Computed values

Calculations on Cs₂KIn₃F₁₂ (No. 166) with r²SCAN yield a mean atoms-in-molecules (AIM) charge on Cs of 0.95 e, a mean atoms-in-molecules (AIM) charge on K of 0.91 e, a mean atoms-in-molecules (AIM) charge on In of 2.20 e and a mean atoms-in-molecules (AIM) charge on F of -0.78 e.
With r2SCAN+rVV10, we obtain for Th₄Sb₂AsP (No. 10) a mean atoms-in-molecules (AIM) charge on Th of 1.76 e, a mean atoms-in-molecules (AIM) charge on Sb of -1.59 e, a mean atoms-in-molecules (AIM) charge on As of -1.85 e and a mean atoms-in-molecules (AIM) charge on P of -2.01 e.
Calculations on La₄Sn₂Si (No. 12) with r²SCAN yield a mean atoms-in-molecules (AIM) charge on La of 1.27 e, a mean atoms-in-molecules (AIM) charge on Sn of -1.58 e and a mean atoms-in-molecules (AIM) charge on Si of -1.90 e.
Calculations on CuZn7 (P-6m2) with r²SCAN yield a mean atoms-in-molecules (AIM) charge on Cu of -0.19 e and a mean atoms-in-molecules (AIM) charge on Zn of 0.03 e.
With r²SCAN, we obtain for CaAgAl (No. 74) a mean atoms-in-molecules (AIM) charge on Ca of 1.32 e, a mean atoms-in-molecules (AIM) charge on Ag of -1.21 e and a mean atoms-in-molecules (AIM) charge on Al of -0.11 e.
With r²SCAN, we obtain for Ca₂Zn₄Ge₃Si (No. 115) a mean atoms-in-molecules (AIM) charge on Ca of 1.42 e, a mean atoms-in-molecules (AIM) charge on Zn of 0.06 e, a mean atoms-in-molecules (AIM) charge on Ge of -0.85 e and a mean atoms-in-molecules (AIM) charge on Si of -0.51 e.
With r²SCAN, we obtain for Bi₆Cr₂O₁₅ (No. 37) a mean atoms-in-molecules (AIM) charge on Bi of 1.99 e, a mean atoms-in-molecules (AIM) charge on Cr of 2.17 e and a mean atoms-in-molecules (AIM) charge on O of -1.08 e.
Calculations on C₂₂H₃₂N₈O₁₀PtS₄ (No. 2) with r2SCAN+rVV10 yield a mean atoms-in-molecules (AIM) charge on N of -1.32 e, a mean atoms-in-molecules (AIM) charge on H of 0.29 e, a mean atoms-in-molecules (AIM) charge on Pt of 0.25 e, a mean atoms-in-molecules (AIM) charge on C of 0.59 e, a mean atoms-in-molecules (AIM) charge on O of -1.22 e and a mean atoms-in-molecules (AIM) charge on S of 0.02 e.
Calculations on LaSc5In6 (Immm) with r²SCAN yield a mean atoms-in-molecules (AIM) charge on La of 1.01 e, a mean atoms-in-molecules (AIM) charge on Sc of 1.34 e and a mean atoms-in-molecules (AIM) charge on In of -1.28 e.
Calculations on AgCrPuO₆ (No. 163) with r2SCAN+U yield a mean atoms-in-molecules (AIM) charge on Ag of 1.04 e, a mean atoms-in-molecules (AIM) charge on Cr of 1.96 e, a mean atoms-in-molecules (AIM) charge on Pu of 2.70 e and a mean atoms-in-molecules (AIM) charge on O of -0.95 e.
Calculations on Ca₂Pd₃GaAl₄ (No. 115) with r²SCAN yield a mean atoms-in-molecules (AIM) charge on Ca of 1.41 e, a mean atoms-in-molecules (AIM) charge on Pd of -2.40 e, a mean atoms-in-molecules (AIM) charge on Ga of -1.13 e and a mean atoms-in-molecules (AIM) charge on Al of 1.38 e.
Calculations on MnCuSb (F-43m) with r²SCAN yield a mean atoms-in-molecules (AIM) charge on Mn of 0.85 e, a mean atoms-in-molecules (AIM) charge on Cu of -0.38 e and a mean atoms-in-molecules (AIM) charge on Sb of -0.47 e.
Calculations on La₆IrAg₅ (No. 65) with r²SCAN yield a mean atoms-in-molecules (AIM) charge on La of 1.32 e, a mean atoms-in-molecules (AIM) charge on Ir of -2.11 e and a mean atoms-in-molecules (AIM) charge on Ag of -1.16 e.
With r2SCAN+rVV10, we obtain for K₃LaTh₂Te₆ (No. 12) a mean atoms-in-molecules (AIM) charge on K of 0.78 e, a mean atoms-in-molecules (AIM) charge on La of 1.62 e, a mean atoms-in-molecules (AIM) charge on Th of 1.91 e and a mean atoms-in-molecules (AIM) charge on Te of -1.30 e.
With r²SCAN, we obtain for GdPdGe (Pmmn) a mean atoms-in-molecules (AIM) charge on Gd of 1.59 e, a mean atoms-in-molecules (AIM) charge on Pd of -0.96 e and a mean atoms-in-molecules (AIM) charge on Ge of -0.63 e.
With r²SCAN, we obtain for WNi3 (Pmmn) a mean atoms-in-molecules (AIM) charge on W of 0.85 e and a mean atoms-in-molecules (AIM) charge on Ni of -0.28 e.